formula & space group & system & functional & remark & result \\
\hline
α-As$_{2}$Te$_{3}$ & C2/m & (001) biaxial strain, ε$_{∥}$ = +2%, ε$_{⊥}$ = 0 & r2SCAN+D3(BJ) & - & lowest ω$_{opt}$(Γ) (< 0 if imaginary) 36.33 1/cm \\
BaAu$_{2}$SiS$_{3}$Se & P1 & - & r2SCAN & - & median energy of optical transitions 5.783 eV \\
CaLa$_{2}$Zn$_{3}$ & P4/mmm & - & r2SCAN & - & DOS near E$_{F}$ (about ±0.2 eV) 0.775 states/eV per atom; intraband plasma frequency ω$_{p}$ (isotropic average) 3.501 eV; in-plane Drude plasma frequency 3.559 eV; ħω_p,c 3.383 eV; product of resistivity and electron mean free path, averaged over directions 18.66 10⁻¹⁶ Ω m²; in-plane ρ$_{0}$ × λ (⊥ c) 17.67 10⁻¹⁶ Ω m² \\
TaMnNiPt & Pmmm & - & r2SCAN & - & Im ε$_{inter}$ at ħω = 0.5 eV 30; Im ε$_{inter}$ at ħω = 0.75 eV 25; Im ε$_{inter}$ at ħω = 1 eV 29; Im ε$_{inter}$ at ħω = 1.25 eV 36; Im ε$_{inter}$ at ħω = 1.5 eV 38; Im ε$_{inter}$ at ħω = 2 eV 29 \\
SrPa$_{2}$N$_{4}$ & Cmcm & - & r2SCAN & - & computed direct gap E$_{g}$,dir with spin-orbit coupling included 0.97 eV \\
ZrInSb$_{2}$ & Amm2 & neutral indium antisite on the zirconium site (In$_{Zr}$), pure-element reservoirs, 24-atom supercell & r2SCAN+D3(BJ)-ATM+SOC & doubtful: it includes the strain energy of another functional's geometry & ΔE$_{f}$ 2.54 eV \\
CrFeCoGe & Imm2 & - & r2SCAN + SOC & - & MCA constant 1.03 MJ/m³; magnetic anisotropy energy (MAE) 0.10 meV per magnetic atom \\
ordered Sr$_{0.5}$Ca$_{1.5}$Si & Pmc2$_{1}$ & hole transport & HSE06 + SOC & - & thermopower at 900 K for a doping level of 1e+18 cm⁻³ 202 μV/K; thermopower at 900 K for a doping level of 1e+19 cm⁻³ 446 μV/K; thermopower at 900 K for a doping level of 1e+20 cm⁻³ 265 μV/K; thermopower at 900 K for a doping level of 1e+21 cm⁻³ 113 μV/K \\